hexagonal ScInO3 in No. 185 by Boltzmann equation in r2SCAN -> coherence fraction κ_C/(κ_P + κ_C) at 300 K from r2SCAN BTE calculations 25.20 %, ratio of maximum to minimum directional lattice thermal conductivity at 300 K from the Boltzmann transport equation with the r2SCAN functional 1.55, lattice thermal conductivity along the least conductive direction at 300 K (BTE, r2SCAN) 2.27 W/(m K), average phonon linewidth-to-frequency ratio at 300 K from the Boltzmann transport equation with r2SCAN 5.09 %, average lattice thermal conductivity at 300 K from the Boltzmann transport equation with r2SCAN 2.69 W/(m K)